Simulation summary

Tl2F3 (C2/m) by DFT (r2SCAN) => computed E_g (direct) 2.21 eV, computed E_g (with SOC) 1.77 eV
tetragonal Ba2Mn3Sb2O2 (I4/mmm, tetragonal) by DFT (r2SCAN) => calculated density 6.00 g/cm^3, formation energy with respect to competing phases 8 meV/atom, cohesive energy (E_coh) 4.21 eV per atom, density of states at the Fermi level 0.16 per eV per atom
monoclinic C10H13ClO2 (P21, monoclinic) by r2SCAN+rVV10 => atomic volume 9.0 Å³ per atom
hexagonal Y3MnAl3Si2 (P-62m, hexagonal) by DFT (PBEsol) (remark: not the ground state) => net magnetic moment μ 0.20 μ_B/atom
monoclinic Cs2Tl2Se3 (C2/m, monoclinic) by r2SCAN+rVV10 shifted to the HSE06 gap => refractive index for 589 nm light polarised at an angle of 59° to the a-axis 0.24, refractive index at 25° from [001] at a wavelength of 589 nm 2.55, n_b(589 nm) 3.32
monoclinic CsHgScI6 (C2, monoclinic) by r2SCAN+rVV10 => E_hull 78 meV/atom, cohesive energy (E_coh) 2.70 eV per atom, calculated density 4.57 g/cm^3, DFT+SOC formation energy -1.081 eV per atom
orthorhombic Gd3BiO4I4 (Amm2, orthorhombic) by r2SCAN+rVV10 => average net Bader charge per Gd atom 2.07 e, average net Bader charge per Bi atom 1.81 e, average net Bader charge per O atom -1.34 e, average net Bader charge per I atom -0.67 e
orthorhombic SrPt5Si2 (Immm, orthorhombic) by DFT (r2SCAN) => imaginary part of the interband dielectric function at 3 eV 11, imaginary part of the interband dielectric function at 5 eV 6.2